Ti5Co4Al [P4/mmm] by r²SCAN => unit cell volume 139.1 Å³, number of formula units Z 1
Mg2Pd3Sn [C2/m] by PET-OMAD-S (machine-learned potential) => unit cell volume (Z = 2) 193.5 Å³, volume per atom 16.13 Å³